Calculated properties

Within DFT (r2SCAN), Cu₂InAlO₄ [P2/m, no. 10] is found to have a lattice parameter a of 5.400 Å, a unit-cell parameter b of 3.060 Å, a lattice parameter c of 5.976 Å, a crystallographic density D_x of 5.888 g/cm^3, a mean NN distance of 1.886 Å and a conventional unit cell angle β of 108.0 °.
Y₃SnS₂ [P3̄m1, no. 164] was studied in DFT (r2SCAN), where its E_f equals -1.74 eV/atom.